Calculated properties

rev-vdW-DF2 predicts that Rb3LiI4 (Pm-3m) (remark: doubtful: the cell and its end members may not have kept one structure) has an energy of mixing from RbI and LiI in the Fm-3m structure of 91.13 meV/atom.